Formula & Theory & Conventional cell volume [Å³] & Number of formula units Z & Volume per atom [Å³] \\
\hline
normal spinel magnesium aluminate & r²SCAN & 528.1 & 8 & 9.430 \\